Calculated properties

rock-salt SrO (Fm-3m) by HSE06 → unit cell volume (Z = 4) 137.0 Å³, volume per atom 17.12 Å³
Hf2Zr2TiWN6 (C2) by vdW-DF-cx → unit cell volume 266.7 Å³, number of formula units Z 2
GeSi3 (Pmn21) by GFN1-xTB (tight binding) → unit cell volume 180.4 Å³, number of formula units Z 2
TiV5 (C2/m) by OFR2 → unit cell volume (Z = 2) 164.3 Å³